We ran r2SCAN on Ni(Cu) in tetragonal CuYOSe (P4/nmm, No. 129) (1 in 8) and found that its substitution energy is 0.64 eV. We ran GAM on Sb(Ge) in triclinic La6SiGe2Se3 (P-1, No. 2) (1 in 6) (remark: doubtful: it includes the strain energy of another functional's geometry) and found that its substitution energy is -1.07 eV. We ran HSE06 on W substituting for Ta (site 1 of 2) in Ta3Nb4 (I4/mmm) (1 in 15) and found that its substitution energy is -0.08 eV. When Pt(Ga) in MAX-phase GaNb2C (1 in 8) is calculated with r2SCAN+SOC (remark: doubtful), the substitution energy is 0.09 eV. We ran PET-OMat-S (machine-learned potential) on Te(Sb) in orthorhombic TlCs2Sb (Imm2, No. 44) (1 in 9) and found that its substitution energy is -1.14 eV. When Pd(Pt) (4-fold site) in tetragonal Sn4AgPt3Sr2 (P-4m2, No. 115) (1 in 12) is calculated with r2SCAN+rVV10, the substitution energy is 0.13 eV. When Al substituting for Hg (site 1 of 2) in Cd3Hg2Zn2S7 (Cm) (1 in 6) is calculated with HSE06 (remark: doubtful: it includes the strain energy of another functional's geometry), the substitution energy is -1.53 eV. We ran PBEsol on C(N) in tetragonal TaMgN2 (I4_1/amd, No. 141) (1 in 16) (remark: doubtful: the cell isn't fully relaxed) and found that its substitution energy is 2.32 eV. We ran r2SCAN on Sb(Sn) in tetragonal Rh3BSn (I4/mcm, No. 140) (1 in 6) and found that its substitution energy is 0.37 eV. We ran r2SCAN on P substituting for Se (3-fold site) in Sb3Se4 (R-3m) (1 in 16) (remark: doubtful: it includes the strain energy of another functional's geometry) and found that its substitution energy is 0.20 eV. When Au substituting for Ni in O1-NiO2 (P-3m1) (1 in 9) is calculated with r2SCAN+rVV10, the substitution energy is 4.20 eV. We ran WC on Pd(Mo) in scheelite-type MoBaO4 (I4_1/a, No. 88) (1 in 4) (remark: doubtful: it includes the strain energy of another functional's geometry) and found that its substitution energy is 10.96 eV. When Rh(Cu) in tetragonal Cu2SrO2 (I4_1/amd, No. 141) (1 in 12) is calculated with r2SCAN (remark: doubtful: the cell isn't fully relaxed), the substitution energy is 1.55 eV. When Ge(Al) (6-fold site) in trigonal Al3Cu2 (P-3m1, No. 164) (1 in 18) is calculated with PBEsol, the substitution energy is 0.87 eV. When P(Te) (site 1 of 7) in trigonal Cd8SeTe7 (P3m1, No. 156) (1 in 21) is calculated with vdW-DF3-opt2, the substitution energy is 1.41 eV. We ran LDA on Sr substituting for Bi (site 2 of 2) in rhombohedral BaBiO3 (R-3) (1 in 8) (remark: doubtful: it includes the strain energy of another functional's geometry) and found that its substitution energy is -3.21 eV. We ran r2SCAN on Cl(As) (8-fold site) in monoclinic WAs2 (C2/m, No. 12) (1 in 24) and found that its substitution energy is 1.33 eV. We ran PBEsol on B(C) (site 2 of 2) in rhombohedral MoTiC (R3m, No. 160) (1 in 8) and found that its substitution energy is 0.67 eV. When P(Cd) in ilmenite-type SnCdO3 (1 in 8) is calculated with AM05 (remark: doubtful: it includes the strain energy of another functional's geometry), the substitution energy is 1.25 eV. When Tl(In) (site 2 of 4) in orthorhombic In5Rh (Pmma, No. 51) (1 in 20) is calculated with r2SCAN, the substitution energy is 0.13 eV. We ran SCAN+rVV10 on Be(Si) (site 3 of 3) in moissanite-6H (SiC) (1 in 24) (remark: doubtful: it includes the strain energy of another functional's geometry) and found that its substitution energy is 3.78 eV. When P(As) (site 1 of 2) in orthorhombic In4NAs3 (Amm2, No. 38) (1 in 12) is calculated with r2SCAN, the substitution energy is -0.01 eV. When Mn(Co) in rhombohedral Pd5Co (R32, No. 155) (1 in 4) is calculated with PBEsol, the substitution energy is -0.89 eV. When F(O) (site 11 of 14) in triclinic La2Si2O7 (P1, No. 1) (1 in 28) is calculated with PBEsol (remark: doubtful), the substitution energy is 2.26 eV. We ran PBEsol on Ga substituting for Co in Fe7Co (Pmmm) (1 in 4) and found that its substitution energy is -0.33 eV. We ran r2SCAN on Cd substituting for Mg in MgBeSi2P4 (I-4) (1 in 4) and found that its substitution energy is 0.94 eV. When Pt(Cu) (site 3 of 3) in orthorhombic SnCu4Y2Ge3 (C222, No. 21) (1 in 12) is calculated with PET-OMAD-S (machine-learned potential), the substitution energy is -1.03 eV. We ran MS-PBEl on Ir(Ga) in L12 GaFe3 (Pm-3m, No. 221) (1 in 8) (remark: doubtful: it includes the strain energy of another functional's geometry) and found that its substitution energy is 1.58 eV. When Ag substituting for Zn in orthorhombic ZnSiN2 (Pna21) (1 in 8) is calculated with vdW-DF-C09 (remark: doubtful: it includes the strain energy of another functional's geometry), the substitution energy is 3.67 eV. When Mg(Ag) in orthorhombic Sn2AuCu4Ag (Amm2, No. 38) (1 in 4) is calculated with HSE06 (remark: doubtful: it includes the strain energy of another functional's geometry), the substitution energy is -0.34 eV. When Y substituting for Pt (next to 6 Te) in mitrofanovite Pt3Te4 (R-3m) (1 in 21) is calculated with r2SCAN (remark: doubtful), the substitution energy is -1.15 eV. When Te(I) (site 2 of 2) in orthorhombic AgCs4I3 (Cmmm, No. 65) (1 in 12) is calculated with r2SCAN+D4 (remark: doubtful: it includes the strain energy of another functional's geometry), the substitution energy is 2.64 eV.